* Na3Sr2MoO6 (space group C2/m): r²SCAN+U hole effective mass at 5° from [101] 19 mₑ, hole effective mass at 3° from [10−1] 45 mₑ, effective hole mass parallel to b 50 mₑ